Simulation summary

- BiVO$_4$ (space group Cm): r2SCAN meta-GGA unit cell volume 177.7 Å³, number of formula units Z 2
- Sr$_2$CdC$_3$N$_6$ (space group C2/m): DFT-LDA unit cell volume (Z = 2) 358.4 Å³
- Zn$_5$SeTe$_4$ (space group Cm): DFT (PBEsol) unit cell volume (20 atoms) 535.3 Å³
- Ge$_3$Sn$_3$C$_2$ (space group R3m): DFT (PBEsol) unit cell volume (hexagonal axes, 24 atoms) 472.1 Å³
- GeCSi$_6$ (space group Cmm2): GFN1-xTB (tight binding) unit cell volume (16 atoms) 326.1 Å³
- BaAgAlGa$_2$ (space group C2): SevenNet-l3i5 (machine-learned potential) unit cell volume (Z = 2) 234.3 Å³, volume per atom 23.43 Å³
- zinc-blende CrTe: r2SCAN meta-GGA unit cell volume (8 atoms) 243.4 Å³
- TiGeO$_4$ (space group Cmmm): SevenNet-0 (machine-learned potential) unit cell volume (Z = 2) 123.0 Å³, volume per atom 10.25 Å³